Simulation summary

| compound | symmetry | method | result |
|---|---|---|---|
| HNbTe$_2$ | R3m | HSE06+D3(BJ) | unit cell volume (hexagonal axes) 221.4 Å³; number of atoms in the cell 12 |
| LiMg$_3$O$_4$Tl | Cm | LAK | unit cell volume 231.3 Å³; number of atoms in the cell 18 |
| AlNb$_5$Ta$_6$ | Immm | r2SCAN meta-GGA | unit cell volume (Z = 2) 427.9 Å³ |
| tungsten digermanide (WGe$_2$) | Pnma | r2SCAN meta-GGA | unit cell volume (Z = 4) 188.8 Å³ |
| AgAsSe2 | R-3m | rev-vdW-DF2 | unit cell volume (hexagonal axes) 256.9 Å³; number of atoms in the cell 12 |
| AlCoFeZr | F$\bar{4}$3m | r2SCAN meta-GGA | unit cell volume 226.9 Å³; number of atoms in the cell 16; volume per atom 14.18 Å³ |
| N$_5$Nb$_2$Ta$_3$ | P$\bar{6}$m2 | SevenNet-0 (machine-learned potential) | unit cell volume 110.1 Å³; number of formula units Z 1 |
| LiNaSc$_2$Te$_4$ | P3m1 | r2SCAN+rVV10 | unit cell volume (8 atoms) 216.6 Å³ |
| RbScO2 | R-3m | r2SCAN+rVV10 | unit cell volume (hexagonal axes) 173.8 Å³; number of formula units Z 3 |
| C14H16F2O2 | P-1 | r2SCAN+rVV10 | unit cell volume (Z = 2) 587.5 Å³ |
| AlIn$_2$N$_4$Sc | R$\bar{3}$m | DFT-LDA | unit cell volume (hexagonal axes) 262.3 Å³; number of atoms in the cell 24 |
| RbAgCuF6 | C2 | r2SCAN meta-GGA | unit cell volume 315.5 Å³; number of formula units Z 2; volume per atom 17.53 Å³ |